Calculated properties

We ran r2SCAN on cubic nickel diantimonide (Pa-3) and found that its total magnetic moment is 0.00 μB per formula unit.
We ran r2SCAN on triclinic Pd13Pt2 intermetallic (P-1) and found that its total magnetic moment is 6.51 μB per formula unit.
We ran r²SCANh on rhombohedral Bi2GeTe4 (R-3m) and found that its total magnetic moment is 0.00 μB per formula unit.
We ran rev-vdW-DF2 on monoclinic FeSbTe (P21/c) and found that its total magnetic moment is 0.00 μB per formula unit.
We ran r2SCAN on trigonal lithium strontium calcium phosphide (Li2SrCaP2) (P-3m1) and found that its total magnetic moment is 0.00 μB per formula unit.
When orthorhombic sodium peroxide (Immm) is calculated with r²SCAN+rVV10, the total magnetic moment is 0.00 μB per formula unit.
When NaYTe2 (R-3m) is calculated with r2SCAN, the total magnetic moment is 0.00 μB per formula unit.
When ZnMnTeO6 (P42nm) is calculated with r²SCAN+U, the total magnetic moment is 3.00 μB per formula unit.